First-principles data

Q: What does HSE06 give for B3Al2P2Sb3 (R3m)?
A: The cell volume (hexagonal axes, Z = 3) is 569.8 Å³ and the volume per atom is 18.99 Å³.

Task: estimate the r2SCAN+rVV10 result for monoclinic C₁₂H₈N₂O₆S (P2₁).
Answer: volume of the conventional unit cell 595.7 Å³ and number of formula units Z 2

Task: estimate the MACE-MPA-0 (machine-learned potential) result for tetragonal Cd₂GeO₄ (I4̄2m).
Answer: conventional cell volume 238.3 Å³ and number of atoms in the cell 14

Task: estimate the optPBE-vdW result for trigonal VMn₃Sn₂C₂ (P3m1).
Answer: unit cell volume (Z = 1) 105.0 Å³